Hg3Se2Br2 (C2/m)
functional: r2SCAN+rVV10 shifted to the HSE06 gap
refractive index at 589 nm (along b): 2.64
refractive index at 589 nm (at 20° from c): 2.64
refractive index at 589 nm (at 21° from a): 2.67